## Mg2In6Sn (space group No. 2)
r2SCAN meta-GGA results
cohesion energy: 2.39 eV atom⁻¹
Fermi-level density of states: 0.40 per eV per atom
band-structure Sommerfeld coefficient γ_band: 8.46 mJ/(mol K²)
mass per unit volume: 6.26 g/cm3
SOC-corrected formation energy: -0.049 eV atom⁻¹

## MgIn6Bi (space group C2/m)
r2SCAN meta-GGA results
cohesion energy: 2.29 eV atom⁻¹
Fermi-level density of states: 0.38 per eV per atom
band-structure Sommerfeld coefficient γ_band: 7.12 mJ/(mol K²)
mass per unit volume: 6.67 g/cm3
SOC-corrected formation energy: 0.008 eV atom⁻¹

## MgRh2Zn3 (space group No. 11)
r2SCAN meta-GGA results
cohesion energy: 3.26 eV atom⁻¹
Fermi-level density of states: 0.38 per eV per atom
band-structure Sommerfeld coefficient γ_band: 5.40 mJ/(mol K²)
mass per unit volume: 8.39 g/cm3

## Bi5Sb3 (space group No. 8)
r²SCAN+rVV10 results
cohesion energy: 2.64 eV atom⁻¹
Fermi-level density of states: 0.04 per eV per atom
band-structure Sommerfeld coefficient γ_band: 0.72 mJ/(mol K²)
mass per unit volume: 8.64 g/cm3
SOC-corrected formation energy: 0.016 eV atom⁻¹

## Cr6CoRh5 (space group No. 71)
r2SCAN meta-GGA results
cohesion energy: 4.48 eV atom⁻¹
Fermi-level density of states: 1.07 per eV per atom
band-structure Sommerfeld coefficient γ_band: 30.1 mJ/(mol K²)
mass per unit volume: 9.18 g/cm3

## In6Bi (space group No. 148)
r2SCAN meta-GGA results
cohesion energy: 2.37 eV atom⁻¹
Fermi-level density of states: 0.46 per eV per atom
band-structure Sommerfeld coefficient γ_band: 7.63 mJ/(mol K²)
mass per unit volume: 7.66 g/cm3
SOC-corrected formation energy: 0.013 eV atom⁻¹

## In5Bi (space group No. 65)
r2SCAN meta-GGA results
cohesion energy: 2.35 eV atom⁻¹
Fermi-level density of states: 0.43 per eV per atom
band-structure Sommerfeld coefficient γ_band: 6.06 mJ/(mol K²)
mass per unit volume: 7.81 g/cm3
SOC-corrected formation energy: 0.030 eV atom⁻¹

## LaCoNiAs2 (space group I-4m2)
r2SCAN meta-GGA results
cohesion energy: 4.64 eV atom⁻¹
Fermi-level density of states: 0.50 per eV per atom
band-structure Sommerfeld coefficient γ_band: 5.90 mJ/(mol K²)
mass per unit volume: 7.65 g/cm3